TiW (Pmm2, orthorhombic) by EAM (force field) -> unit cell volume 138.8 Å³, number of formula units Z 4, volume per atom 17.35 Å³
Fe4MnV (P-6m2, hexagonal) by GGA-PBEsol (remark: doubtful) -> unit cell volume (Z = 2) 136.5 Å³
CuIrNi (I4mm, tetragonal) by r²SCAN -> unit cell volume 73.20 Å³, number of formula units Z 2, volume per atom 12.20 Å³
Al4SSe2Te (P3m1, trigonal) by PBE+D3 -> unit cell volume 206.7 Å³, number of formula units Z 1
Fe(BC4N4)2·2H2O (I-42d, tetragonal) by r²SCAN+rVV10 -> unit cell volume (100 atoms) 1346 Å³
CNTi2 (Fd-3m, cubic) by GGA-PBE -> unit cell volume 631.7 Å³, number of formula units Z 16
AlAs4GaIn2 (P-4m2, tetragonal) by r²SCAN -> unit cell volume 204.0 Å³, number of formula units Z 1
Al2FeOZr4 (P-3m1, trigonal) by GGA-PBEsol -> unit cell volume 136.2 Å³, number of formula units Z 1
Cu2HfSc3 (P4/mmm, tetragonal) by r²SCAN -> unit cell volume 114.2 Å³, number of atoms in the cell 6, volume per atom 19.03 Å³
Ba3O7Ti2 (Fmm2, orthorhombic) by rigid-ion Morse (force field) (remark: doubtful) -> unit cell volume 685.5 Å³, number of formula units Z 4
AgF6Rb2Rh (Fm-3m, cubic) by r²SCAN -> unit cell volume (40 atoms) 653.3 Å³
W3Mo5 (C2/m) by PET-OMAD-S (machine-learned potential) -> unit cell volume (16 atoms) 247.7 Å³
LaPd3Se4 (Pm-3n, cubic) by r²SCAN+rVV10 -> unit cell volume (Z = 2) 349.9 Å³
Cu5Pd4 (I4/mmm, tetragonal) by r²SCAN -> unit cell volume 236.3 Å³, number of atoms in the cell 18
Ca6SnPbNF (F-43m) by SevenNet-0 (machine-learned potential) -> unit cell volume (Z = 4) 968.2 Å³, volume per atom 24.20 Å³
ilmenite-type magnesium metastannate (R-3, rhombohedral) by rigid-ion Morse (force field) -> unit cell volume (hexagonal axes) 343.6 Å³, number of formula units Z 6